DFT results

* Sr4CaTe5 [I4/mmm]: r2SCAN + spin-orbit coupling Seebeck coefficient S of the undoped material at 900 K -323 uV/K
* tetragonal Sr2CaBN3 [P4/mmm]: r2SCAN + spin-orbit coupling thermopower S (undoped, c direction, 900 K) -782 uV/K